* V5Mo (P-3m1, #164): DFT-r2SCAN average interband dielectric loss factor ε″ over the 800–2500 nm band 63
* Hf2Rh5Ge (Pbam, #55): DFT-r2SCAN average interband dielectric loss factor ε″ over the 800–2500 nm band 26
* ThRe4Si2 (Pnnm, #58): DFT-r2SCAN average interband dielectric loss factor ε″ over the 800–2500 nm band 23
* Ni6AlGe (P4/mmm, #123): DFT-r2SCAN average interband dielectric loss factor ε″ over the 800–2500 nm band 60
* Pd2Cu3Au3 (Immm, #71): DFT-r2SCAN average interband dielectric loss factor ε″ over the 800–2500 nm band 25
* Y2GeSi (Amm2, #38): DFT-r2SCAN average interband dielectric loss factor ε″ over the 800–2500 nm band 17
* Ru3IrGa4 (Pmmm, #47): DFT-r2SCAN average interband dielectric loss factor ε″ over the 800–2500 nm band 10
* Sr3Zn2Sn4 (C2/m, #12): DFT-r2SCAN average interband dielectric loss factor ε″ over the 800–2500 nm band 15
* NbPtCu (P-6m2, #187): DFT-r2SCAN average interband dielectric loss factor ε″ over the 800–2500 nm band 23
* TlCu6S4 (I4/mmm): DFT-r2SCAN average interband dielectric loss factor ε″ over the 800–2500 nm band 5.5
* AuP2 (C2/c, #15): DFT-r2SCAN average interband dielectric loss factor ε″ over the 800–2500 nm band 16
* SrCaSn6 (P4/mmm, #123): DFT-r2SCAN average interband dielectric loss factor ε″ over the 800–2500 nm band 90
* LaYPd2 (P21/m, #11): DFT-r2SCAN average interband dielectric loss factor ε″ over the 800–2500 nm band 27
* Zr2Pd3Au4 (C2/m, #12): DFT-r2SCAN average interband dielectric loss factor ε″ over the 800–2500 nm band 29
* HfZrB4 (P6/mmm, #191): DFT-r2SCAN average interband dielectric loss factor ε″ over the 800–2500 nm band 25
* Pt3AlB (R-3c, #167): DFT-r2SCAN average interband dielectric loss factor ε″ over the 800–2500 nm band 12
* HfTi3Ru4 (Pmmm): DFT-r2SCAN average interband dielectric loss factor ε″ over the 800–2500 nm band 18
* La2MgIr4Si3 (P-4m2, #115): DFT-r2SCAN average interband dielectric loss factor ε″ over the 800–2500 nm band 25
* Y4PI5 (C2/m, #12): r2SCAN+rVV10 average interband dielectric loss factor ε″ over the 800–2500 nm band 6.4
* ScRhIrSi2 (I-4m2, #119): DFT-r2SCAN average interband dielectric loss factor ε″ over the 800–2500 nm band 26
* CuSnAs2 (I-42d, #122): DFT-r2SCAN average interband dielectric loss factor ε″ over the 800–2500 nm band 13
* MgRhAg (P3m1, #156): DFT-r2SCAN average interband dielectric loss factor ε″ over the 800–2500 nm band 29
* LaPt2InSi (P4/nmm): DFT-r2SCAN average interband dielectric loss factor ε″ over the 800–2500 nm band 30
* Pd3Cu2Ga (Cmmm): DFT-r2SCAN average interband dielectric loss factor ε″ over the 800–2500 nm band 25
* LaPdPb (P-62m): DFT-r2SCAN average interband dielectric loss factor ε″ over the 800–2500 nm band 36
* La3TiAs5 (P63/mcm, #193): DFT-r2SCAN average interband dielectric loss factor ε″ over the 800–2500 nm band 15
* Sc2MoC2 (C2/c): DFT-r2SCAN average interband dielectric loss factor ε″ over the 800–2500 nm band 26
* HfIr4Zn2Sn (P4/mmm, #123): DFT-r2SCAN average interband dielectric loss factor ε″ over the 800–2500 nm band 36
* Ta2AlB6 (P6/mmm, #191): DFT-r2SCAN average interband dielectric loss factor ε″ over the 800–2500 nm band 31
* Tb2OsB6 (Pbam): DFT-r2SCAN average interband dielectric loss factor ε″ over the 800–2500 nm band 12
* Zr3NiS (Pnma, #62): DFT-r2SCAN average interband dielectric loss factor ε″ over the 800–2500 nm band 41
* LaNiGa6 (P4/mmm): DFT-r2SCAN average interband dielectric loss factor ε″ over the 800–2500 nm band 37